First-principles data

| crystal | space group | theory | result |
|---|---|---|---|
| ZnNbF$_{6}$ | No. 2 | r2SCAN+rVV10 | cell volume (Z = 1) 103.3 Å³ |
| MgGa$_{4}$As$_{4}$Se | No. 160 | GGA-PBEsol | cell volume (hexagonal axes, 30 atoms) 700.7 Å³ |
| B$_{2}$SeS$_{2}$ | No. 109 | r²SCAN | cell volume 318.0 Å³; number of formula units Z 4 |
| Ta$_{3}$SnS$_{6}$ | No. 193 | GGA-PBEsol | cell volume 412.0 Å³; number of atoms in the cell 20 |
| Sn$_{2}$GeAs$_{4}$ | No. 11 | PET-OMAD-S (machine-learned potential) | cell volume (Z = 2) 406.9 Å³ |
| Ag2TeS | Cmc21 | GGA-PBEsol | cell volume 377.5 Å³; number of formula units Z 4; volume per atom 23.59 Å³ |
| NbO2 | I4/mmm | GGA-PBEsol | cell volume (Z = 40) 2287 Å³; volume per atom 19.06 Å³ |
| tiemannite (mercury(II) selenide) | - | r²SCAN | cell volume 236.4 Å³; number of atoms in the cell 8 |